tetragonal RbNaF₂ (space group P4/mmm, #123) was studied in DFT-PBEsol, where its volume of the unit cell equals 73.69 Å³ and its number of atoms in the cell equals 4. trigonal Mg₃Mn₂HgSe₆ (space group P3m1, #156) was studied in hybrid DFT (HSE06) (remark: not the ground state), where its volume of the unit cell (12 atoms) equals 322.3 Å³ and its volume per atom equals 26.86 Å³. Within PET-OMAD-S (machine-learned potential), Ga6AlP3Bi4 (space group R3m) is found to have a volume of the unit cell (hexagonal axes, 42 atoms) of 1104 Å³. Within PBEsol0, triclinic Mg₂Au₄SeS₇ (space group P1, #1) is found to have a volume of the unit cell of 266.5 Å³ and a number of formula units Z of 1. tetragonal CeTeF (space group P4/nmm, #129) was studied in DFT-PBEsol, where its volume of the unit cell equals 130.4 Å³ and its number of formula units Z equals 2. orthorhombic RbKCdSi (space group Amm2, #38) was studied in PBEsol+D3, where its volume of the unit cell equals 527.2 Å³ and its number of atoms in the cell equals 16. Sr32ZrV7N32 (space group P1) was studied in DFT (r2SCAN), where its volume of the unit cell equals 1354 Å³ and its number of formula units Z equals 1. Within optB88-vdW, trigonal TiNbSnC (space group P3̄m1, #164) is found to have a volume of the unit cell of 127.0 Å³, a number of formula units Z of 2 and a volume per atom of 15.87 Å³. VGa (space group Cmcm) was studied in hybrid DFT (HSE06), where its volume of the unit cell (Z = 4) equals 111.0 Å³. RuNb8Mo3O32 (space group P1) was studied in DFT (r2SCAN), where its volume of the unit cell (Z = 1) equals 618.2 Å³. orthorhombic AgAl₃ (space group Pmmm, #47) was studied in SCAN, where its volume of the unit cell (Z = 1) equals 65.08 Å³ and its volume per atom equals 16.27 Å³. Within PET-OMAD-S (machine-learned potential), HfRh3 (space group Pm-3m) is found to have a volume of the unit cell of 58.87 Å³, a number of formula units Z of 1 and a volume per atom of 14.72 Å³. Within DFT-PBE, bcc lithium is found to have a volume of the unit cell of 39.59 Å³ and a number of atoms in the cell of 2. cubic PtAl₇ (space group Fm3̄m, #225) was studied in r2SCAN+SOC, where its volume of the unit cell (32 atoms) equals 489.4 Å³. Within DFT-PBE, Al3PAs2 (space group P3m1) is found to have a volume of the unit cell of 135.5 Å³, a number of atoms in the cell of 6 and a volume per atom of 22.59 Å³. Within r2SCAN+rVV10, monoclinic NiTi₂S₄ (space group Cm, #8) is found to have a volume of the unit cell of 235.9 Å³ and a number of atoms in the cell of 14. orthorhombic Fe₆Co₅Ni (space group Immm, #71) was studied in MACE-MPA-0 (machine-learned potential), where its volume of the unit cell equals 280.1 Å³ and its number of atoms in the cell equals 24. cubic In₃GaAs₄ (space group Pm3̄m, #221) was studied in MACE-MPA-0 (machine-learned potential), where its volume of the unit cell (8 atoms) equals 179.6 Å³ and its volume per atom equals 22.45 Å³. Within DFT (r2SCAN), tetragonal TiWRu₃Co₃ (space group P4̄m2, #115) is found to have a volume of the unit cell (Z = 1) of 101.7 Å³. Li3Ga2AlO6 (space group C2/m) was studied in MACE-MPA-0 (machine-learned potential), where its volume of the unit cell (24 atoms) equals 212.2 Å³. hexagonal ZrPo (space group P6₃/mmc, #194) was studied in DFT-PBEsol, where its volume of the unit cell (Z = 2) equals 101.7 Å³ and its volume per atom equals 25.42 Å³. Within SevenNet-0 (machine-learned potential), rhombohedral Co₃AgCu₂Au₂ (space group R3m, #160) is found to have a volume of the unit cell (hexagonal axes) of 341.9 Å³ and a number of formula units Z of 3. rock-salt ScSb (space group Fm-3m) was studied in PET-OMAD-S (machine-learned potential), where its volume of the unit cell (8 atoms) equals 195.4 Å³ and its volume per atom equals 24.42 Å³. orthorhombic Cu₂Ag₂Au₇ (space group Imm2, #44) was studied in DFT (r2SCAN), where its volume of the unit cell (Z = 2) equals 372.9 Å³.